First-principles data

According to r2SCAN meta-GGA, In3AlP4 (space group P-43m) has an average on-site force constant of In of 146 N/m, an average on-site force constant of Al of 159 N/m and an average on-site force constant of P of 172 N/m.
At the r2SCAN meta-GGA level, tetragonal Zr₂Ni₂AlSb (space group I4̄2d) shows an average on-site force constant of Zr of 188 N/m, an average on-site force constant of Ni of 145 N/m, an average on-site force constant of Al of 132 N/m and an average on-site force constant of Sb of 184 N/m.
At the r2SCAN+rVV10 level, hexagonal Eu₄OBr₆ (space group P6₃mc) shows an average on-site force constant of Eu of 82 N/m, an average on-site force constant of O of 116 N/m and an average on-site force constant of Br of 52 N/m.
At the r2SCAN meta-GGA level, Ba2Zn2SbAsF2 (space group P4mm) shows an average on-site force constant of Ba of 88 N/m, an average on-site force constant of Zn of 60 N/m, an average on-site force constant of Sb of 104 N/m, an average on-site force constant of As of 83 N/m and an average on-site force constant of F of 57 N/m.
According to r2SCAN meta-GGA, CrB-type SrGe (space group Cmcm) has an average on-site force constant of Sr of 64 N/m and an average on-site force constant of Ge of 79 N/m.
At the r2SCAN+rVV10 level, caoxite (CaC₂O₄·3H₂O) shows an average on-site force constant of Ca of 141 N/m, an average on-site force constant of H of 262 N/m, an average on-site force constant of C of 884 N/m and an average on-site force constant of O of 481 N/m.
According to r2SCAN meta-GGA, parsonsite (Pb₂UO₂(PO₄)₂) has an average on-site force constant of Pb of 99 N/m, an average on-site force constant of U of 737 N/m, an average on-site force constant of P of 964 N/m and an average on-site force constant of O of 298 N/m.
At the r2SCAN+rVV10 level, tetragonal In₂Se₅ (space group I4/m) shows an average on-site force constant of In of 131 N/m and an average on-site force constant of Se of 100 N/m.